First-principles data

SrSe2 (space group C2/c); Hartree-Fock; cell volume V: 396.8 Å³; number of atoms in the cell: 12
Mg2AuCu3 (space group R-3m); r2SCAN; cell volume V (hexagonal axes, Z = 3): 273.3 Å³; volume per atom: 15.18 Å³
CuAlBPN4 (space group I-4); r2SCAN+rVV10; cell volume V: 136.6 Å³; number of formula units Z: 2
Sc2InAlN4 (space group Pm); PBE0; cell volume V (8 atoms): 107.4 Å³
MgCd3Zn3Se7 (space group R3m); PET-OMat-S (machine-learned potential); cell volume V (hexagonal axes): 1123 Å³; number of formula units Z: 3
YGe2NbO6 (space group Amm2); r2SCAN+D3(BJ)-ATM; cell volume V (20 atoms): 296.7 Å³; volume per atom: 14.83 Å³
Hf3ZrC2Te2 (space group P3m1); MACE-MPA-0 (machine-learned potential); cell volume V: 140.5 Å³; number of atoms in the cell: 8
Rb2K4SbBi (space group Amm2); PBEsol; cell volume V (Z = 2): 726.8 Å³; volume per atom: 45.43 Å³
MoRu2 (space group C2/m); r2SCAN; cell volume V: 170.4 Å³; number of formula units Z: 4
GeSb2Te4 (space group R3m); rVV10; cell volume V (hexagonal axes, 21 atoms): 698.2 Å³; volume per atom: 33.25 Å³
HfZr2Au2NiAl3 (space group Amm2); r2SCAN+rVV10; cell volume V: 312.8 Å³; number of formula units Z: 2
BaTaSbO6 (space group P-6c2); r2SCAN; cell volume V: 284.0 Å³; number of atoms in the cell: 18
RuFeCoGa (space group F-43m); HSE06; cell volume V (Z = 4): 204.0 Å³
Rb2SnAs2 (space group Ibam); HSE06; cell volume V (20 atoms): 742.1 Å³
cubic K2SnBr6 (space group Fm-3m); PET-OMAD-S (machine-learned potential); cell volume V: 1165 Å³; number of atoms in the cell: 36
TiCoSn (space group Pnma); r2SCAN+rVV10; cell volume V: 200.0 Å³; number of atoms in the cell: 12
Ti4WN5 (space group Fmmm); r2SCAN; cell volume V (40 atoms): 386.5 Å³; volume per atom: 9.663 Å³
ZrPd2NiGe2 (space group P-4m2); PBEsol; cell volume V (Z = 1): 95.81 Å³
HgTe (space group P4_2/mnm); PBEsol; cell volume V (Z = 4): 292.7 Å³; volume per atom: 36.59 Å³
PdIn2Br4Cl2 (space group I4/mmm); PBEsol; cell volume V (18 atoms): 477.8 Å³
CaNbGe (space group I4/mmm); r2SCAN; cell volume V (12 atoms): 263.0 Å³
Fr2KPbF6 (space group Fm-3m); r2SCAN; cell volume V: 882.8 Å³; number of formula units Z: 4; volume per atom: 22.07 Å³
LiYS2 (space group R-3m); r2SCAN; cell volume V (hexagonal axes, Z = 3): 245.0 Å³
SnSi4Ge5 (space group Cm); PBEsol; cell volume V: 453.1 Å³; number of formula units Z: 2
NbCoRu (space group Imma); r2SCAN; cell volume V (Z = 4): 170.9 Å³; volume per atom: 14.24 Å³
NaHgO (space group I4/mmm); r2SCAN+rVV10; cell volume V (12 atoms): 208.7 Å³
RhIr4Al5 (space group P4/mmm); LAK; cell volume V: 135.4 Å³; number of atoms in the cell: 10
PbTiF6 (space group Fm-3m); PBEsol; cell volume V: 641.7 Å³; number of formula units Z: 4
V2MoRuN2 (space group C2); r2SCAN; cell volume V: 132.3 Å³; number of atoms in the cell: 12
TlVS2O8 (space group C2/m); PBEsol; cell volume V: 346.1 Å³; number of atoms in the cell: 24; volume per atom: 14.42 Å³
alpha-TiNBr (space group Pmmn); r2SCAN+rVV10; cell volume V: 109.4 Å³; number of atoms in the cell: 6
NaAg2BN2 (space group I4/mmm); PET-OMat-S (machine-learned potential); cell volume V (12 atoms): 176.3 Å³; volume per atom: 14.69 Å³